First-principles data

crystal  symmetry  functional  result
Cu (001) on a ruthenium diboride-structured RuB2 (210) substrate  -  r²SCAN+rVV10  work of separation 3.14 J/m2; effective work of adhesion min(W_sep, 2γ_metal) 3.14 J/m2; contact angle 56 deg; interlayer distance at the interface 1.13 Å
Sc-Cu-Pb compound ScCuPb  P6_3mc  OFR2  density of electronic states g(E) within roughly 0.2 eV on either side of the Fermi level 0.196 states/eV per atom
C6H14Cl2N8Sn  P2_1/c  HSE  computed direct band gap 5.89 eV; computed fundamental gap including spin–orbit effects 5.82 eV; computed direct band gap with SOC 5.89 eV
Eu(OH)Cl  P6_3mc  r²SCAN  band gap pressure coefficient 36.3 meV/GPa; computed volumetric deformation potential of the energy gap -1.50 eV; computed direct band gap deformation potential ∂Eg,dir/∂ln V -1.61 eV; d(log moment)/d(log volume) 0.00; bulk modulus 41.2 GPa